crystal & symmetry & case & functional & remark & result \\
\hline
Rb$_{2}$CoMnBr$_{6}$ (rubidium cobalt manganese bromide) & P$\bar{1}$, no. 2 & - & hybrid DFT (HSE06) & - & sizes of the largest moments within atomic spheres (Mn) 4.51 μB; sizes of the largest moments within atomic spheres (Co) 2.65 μB \\
intermetallic Cu$_{3}$Au$_{2}$Zn$_{8}$ & Cmmm, no. 65 & - & DFT (r2SCAN) & - & calculated band gap with spin-orbit coupling 0.00 eV \\
Sb3AlPAs3 & R3m & - & DFT (r2SCAN) & doubtful: it relaxed to a cell whose proportions differ from the given one's by over 8% & volume 33.0 Å³/atom \\
YMnCuSb2 & I-4m2 & - & SevenNet-0 (machine-learned potential) & not the ground state & volume 21.4 Å³/atom \\
Be$_{2}$Y$_{2}$CaP$_{4}$ON$_{10}$ & Cmm2, no. 35 & - & DFT (r2SCAN) & - & formation energy -1.42 eV/atom \\
Zn3MoN4 & Pmn21 & Zn migration by the interstitial mechanism, charge: 2, path: the easiest & HSE06 on a learned potential's paths & - & migration barrier 0.31 eV \\
intermetallic TaNiRhZn & I$\bar{4}$m2, no. 119 & - & DFT (r2SCAN) & - & density of states within about 0.2 eV of the Fermi level 0.494 states/eV per atom; mean Fermi velocity 1.709 10⁵ m/s; Drude plasma energy (along c) 1.273 eV; resistivity times mean free path, ρλ (along c) 129.5 10⁻¹⁶ Ω m² \\
NiTlAsO$_{4}$ & R$\bar{3}$, no. 148 & - & hybrid DFT (HSE06) & - & sizes of the largest moments within atomic spheres (Ni) 1.73 μB \\
SrMg$_{2}$SnGe (strontium magnesium tin germanide) & I4mm, no. 107 & SL with (m, n) = (1, 1) & DFT (r2SCAN) & - & density 4.241 g/cm³; mean distance to the nearest neighbour 2.908 Å; lattice constant a 4.640 Å; lattice constant c 11.91 Å; mean distance from Sn to its 5 nearest neighbours 2.861 Å; mean distance from Ge to its 5 nearest neighbours 2.754 Å \\
Pt$_{5}$B$_{2}$ (platinum boride) & C2/c, no. 15 & - & DFT (r2SCAN) & - & formation energy -0.19 eV/atom \\
BaB$_{6}$ (barium boride) & Pm$\bar{3}$m, no. 221 & - & DFT (r2SCAN) & - & bulk modulus 150 GPa \\
HgPb$_{3}$I$_{6}$Br$_{2}$ & C2/m, no. 12 & - & r²SCAN+rVV10 & - & nearest neighbours (Hg–I) 2.98 Å; nearest neighbours (Pb–Br) 3.04 Å \\
W$_{4}$Bi$_{2}$Se$_{5}$S$_{3}$Br$_{3}$Cl$_{3}$ & P3, no. 143 & - & DFT (r2SCAN) & - & formation energy -0.80 eV/atom \\
Ca$_{2}$Au$_{4}$Ga$_{3}$Sb (calcium gold gallium antimonide) & P$\bar{4}$m2, no. 115 & - & DFT (r2SCAN) & - & interband ε2 (3 eV) 11; interband ε2 (5 eV) 6.6 \\
BiCr$_{7}$O$_{12}$ (bismuth chromium oxide) & C2/m, no. 12 & - & PBE+U & - & volume 10.6 Å³/atom \\
Y$_{2}$OI$_{3}$ & C2/m, no. 12 & - & r²SCAN+rVV10 & - & mean Bader charge (Y) 1.88 e; mean Bader charge (O) -1.49 e; mean Bader charge (I) -0.70 e \\